Simulation summary

BaUS3 in Imma by r²SCAN+rVV10 shifted to the HSE06 gap → RI (long-wavelength limit) 2.40, high-frequency relative permittivity 5.78, birefringence Δn at long wavelengths 0.040, refractive-index anisotropy at 589 nm 0.119, direct-transition absorption onset at α = 1 × 10⁴ cm⁻¹ 2.31 eV
Ba$_{4}$OI$_{6}$ in P6$_{3}$mc, no. 186 by r²SCAN shifted to the HSE06 gap+SOC → RI (long-wavelength limit) 1.99, high-frequency relative permittivity 3.94, index of refraction n for 589 nm light 2.04, birefringence Δn at long wavelengths 0.007, refractive-index anisotropy at 589 nm 0.009, Abbe coefficient 24